First-principles data

As3 Rb1 Sn3 (Pnma) by r2SCAN+rVV10 => unit cell volume (Z = 4) 840.6 Å³
Mo2 S3 Se1 (P3m1) by rVV10 => conventional cell volume 115.3 Å³, number of formula units Z 1
F3 Rb1 Ta1 (Pm-3m) by hybrid DFT (HSE06) (remark: doubtful: the cells may be in different spin or electronic states, so their differences needn't come from the stated change) => volume of the unit cell (5 atoms) 80.32 Å³
N2 Si1 Zn1 (P3m1) by MACE-MPA-0 (machine-learned potential) => unit cell volume (4 atoms) 43.43 Å³
CdSnMg2Te4 (I-4) by AM05 => unit cell volume 596.7 Å³, number of atoms in the cell 16
Ga2 La1 Ni2 (I4/mmm) by DFT-LDA => conventional cell volume (10 atoms) 165.7 Å³, volume per atom 16.57 Å³
K3Ho2YO6 (C2/m) by DFT (r2SCAN) => cell volume (Z = 2) 380.4 Å³
TiAsO3 (C2) by r2SCAN+U+rVV10 => volume of the unit cell (120 atoms) 1619 Å³
Ba4BiAsO8 (Cmmm) by r2SCAN-L => unit cell volume 469.8 Å³, number of formula units Z 2
Ge1 Si7 (P3m1) by DFT (PBEsol) => cell volume (8 atoms) 162.4 Å³
Li2 Se2 Sr1 (P-3m1) by r2SCAN+rVV10 => unit-cell volume (5 atoms) 114.5 Å³
Cd1 Hg1 S4 Zn2 (Cm) by PET-MAD-S 1.6 (machine-learned potential) => unit cell volume (16 atoms) 360.3 Å³
H1 Mo1 O6 V1 (P-1) by r2SCAN+D4 => volume of the conventional unit cell 205.2 Å³, number of atoms in the cell 18
Cd2 Sb2 Sr1 (P-3m1) by BLYP => unit-cell volume 167.9 Å³, number of formula units Z 1
Ba2FeN2 (I4/mmm) by DFT (r2SCAN) => volume of the conventional unit cell 218.1 Å³, number of formula units Z 2, volume per atom 21.81 Å³
Mg1 O6 Sr2 Te1 (C2/m) by DFT (PBEsol) => conventional cell volume (20 atoms) 248.2 Å³
Bi4 Cd1 Cu4 Sn3 (P-43m) by MS-PBEl => volume of the unit cell (Z = 1) 283.7 Å³
Cd2MnTe3 (Imm2) by r2SCAN+rVV10 => volume of the unit cell (12 atoms) 400.8 Å³
Bi2 Cs2 Li1 Y1 (Pmc21) by r2SCAN+rVV10 => cell volume (12 atoms) 513.7 Å³
Au2S (Cmcm) by DFT (PBE) => volume of the conventional unit cell (12 atoms) 312.5 Å³
Hg7 Li1 Mg7 S8 Se8 Tc1 (Pm) by r2SCANh => unit-cell volume 811.2 Å³, number of atoms in the cell 32, volume per atom 25.35 Å³
Mg1 N3 Y3 (P4/mmm) by DFT (r2SCAN) => cell volume (Z = 1) 110.3 Å³
Bi1 Cl1 I2 (Immm) by r2SCAN+rVV10 => conventional cell volume (8 atoms) 311.2 Å³
Al2 As3 In4 P3 (Cm) by PET-OMat-S (machine-learned potential) => volume of the conventional unit cell 621.2 Å³, number of formula units Z 2